Calculated properties

Crystal & Space group & Functional & Remark & Result \\
\hline
K$_{4}$Nb(CN)$_{8}$ & I-4 & r²SCAN & the magnetic order is undecided & net magnetic moment 1.00 μB per formula unit \\
Ca$_{2}$IrInO$_{6}$ & C2/m & WC & another spin order may be lower & total spin moment 1.93 μB/formula unit \\
Fe$_{6}$PtGe & P4/mmm & LDA & another spin order may be lower & total spin moment per formula unit 13.81 μB \\
Fe$_{3}$PtNi$_{2}$ & P3m1 & r²SCAN & another spin order may be lower & net magnetic moment 10.46 μB/formula unit \\
Cr$_{4}$AgZnS$_{8}$ & F-43m & r²SCAN & - & magnetic moment per formula unit 11.04 μB \\
FeCoZn & I4mm & PBEsol & - & magnetic moment 3.73 μB per formula unit \\
LiAlGe$_{2}$Si$_{5}$As$_{2}$ & P3m1 & r²SCAN & - & total spin moment per formula unit 0.00 μB \\
beta-CoAl & - & PBE & - & magnetic moment per formula unit 0.00 μB \\